First-principles data

TiW2N3 (space group R32) / PET-MAD-S 1.6 (machine-learned potential) / volume per atom 10.0 Å3/atom
RbHgPaCl6 (space group P-31c, #163) / r2SCAN+rVV10 / EFG tensor eigenvalue Vzz for Cl 3.61 ×10²¹ V/m² / (Vxx − Vyy)/Vzz at the Cl site 0.37 / unsigned quadrupole coupling constant (QCC) of Cl 7.13 MHz / highest pure quadrupole resonance frequency of chlorine 3.65 MHz
CaSi(BO3)2 (space group R-3, #148), B vacancy defect / HSE06 hybrid DFT / transition level ε(3+/2+) measured from the VBM 0.19 eV / transition level ε(3+/2+) measured down from the CBM 7.66 eV / transition level ε(2+/+) measured from the VBM 1.22 eV / transition level ε(2+/+) measured down from the CBM 6.63 eV / transition level ε(+/-) measured from the VBM 3.23 eV / transition level ε(+/-) measured down from the CBM 4.63 eV
Hg3SSe2 (space group P3m1, #156), uniaxially strained by -0.8% along [11-20] / DFT (PBEsol) / volume per atom 27.6 Å3/atom
Cs2NaLuI6 (space group Fm-3m, #225) / HSE06 hybrid DFT / calculated Eg 4.51 eV
Ba5(AsO4)3Cl (space group P63/m) / r2SCAN meta-GGA / maximum phonon frequency 854 1/cm / maximum longitudinal phonon frequency at the Gamma point 854 1/cm / arithmetic mean of the phonon frequencies 313 1/cm / ΘD from the first moment of the phonon DOS 601 K / max. phononic bandgap width 346 1/cm / ZPE 58.3 meV per atom
Sc6IrCo5 (space group Cmmm) / MS-PBEl / net magnetic moment μ 0.14 μB per atom
hollandite-type KIr4O8 (space group I4/m, #87) / HSE06 hybrid DFT / largest unsigned sphere-projected magnetic moment among iridium sites 0.35 μ_B / largest unsigned sphere-projected magnetic moment among oxygen sites 0.23 μ_B
Co4Ni2Pt3 (space group C2/m, #12) / EAM (force field) / speed of sound (shear waves, polycrystal) 2.019 km/s / elastic Debye temperature θD 293.4 K
WFe2 (space group Fd-3m, #227) / r2SCAN meta-GGA / electronic density of states at the Fermi level N(EF) 0.94 per eV per atom
Y6In2Al (space group P-62m, #189) / r2SCAN meta-GGA / Bader volume averaged over Y sites 21.6 Å^3 / Bader volume averaged over In sites 44.8 Å^3 / Bader volume averaged over Al sites 41.2 Å^3
CoPd5P (space group P4/mmm, #123) / r2SCAN meta-GGA / Bader volume averaged over Co sites 11.4 Å^3 / Bader volume averaged over Pd sites 15.8 Å^3 / Bader volume averaged over P sites 12.2 Å^3
tetragonal AgAlS2 (101) with a chalcopyrite MgGeP2 (101) overlayer, lattice match 2 / r2SCAN+rVV10 with HSE06 band edges (remark: this method missed its lab check) / valence band offset ΔEv (positive if lower in the substrate) 0.45 eV / conduction band offset ΔEc (positive if lower in the substrate) -0.65 eV
Sb3AsTe2 (space group P-3m1, #164) / r2SCAN+D4 / bulk elastic modulus 34 GPa
SrPtH4 (space group Immm) / DFT (PBEsol) / conduction-band effective mass 0.26 m0
CrThO4(IO3)2 (space group P212121, #19) / r2SCAN meta-GGA / E_hull 0.0 meV per atom / cohesive energy per atom 4.46 eV/atom / ρ_calc 5.51 g/cm^3 / formation energy with SOC -1.565 eV/atom